First-principles data

Crystal; Space group; Method; Result
TiCuPt₃Al; #38; r²SCAN; conventional cell volume (12 atoms) 176.0 Å³
FeNi₆; #166; GGA-PBEsol; unit cell volume (hexagonal axes, Z = 3) 220.3 Å³
CdIn₂Se₄; #121; GGA-PBE; "conventional cell volume 418.5 Å³; number of atoms in the cell 14"
cubic Laves phase YIr₂; -; MACE-MPA-0 (machine-learned potential); conventional cell volume (Z = 8) 436.3 Å³
Ca2HfBiO6; R3; r²SCAN; "cell volume V (hexagonal axes) 419.7 Å³; number of atoms in the cell 30; volume per atom 13.99 Å³"
alpha-NaVO₃; -; PBE+U; "unit cell volume 595.2 Å³; number of atoms in the cell 40"
Hg(CN)₂; #122; r²SCAN+rVV10; volume of the conventional unit cell (Z = 8) 784.4 Å³
Sr6Gd12Al12O41; Cm; r²SCAN; cell volume V (Z = 2) 1624 Å³
Zn₂Al₂S₂Se₃; #164; HSE06+D3(BJ); "cell volume 182.8 Å³; number of atoms in the cell 9"
PbZn₃TeSe₂S; #6; LDA; unit cell volume (Z = 1) 194.5 Å³
ordered YCu₄Al₀.₅Ga₁.₅; #115; GGA-PBEsol; "unit cell volume 202.1 Å³; number of atoms in the cell 14; volume per atom 14.43 Å³"
Nb₂VAu₂; #139; r²SCAN-L; "unit cell volume 170.2 Å³; number of atoms in the cell 10"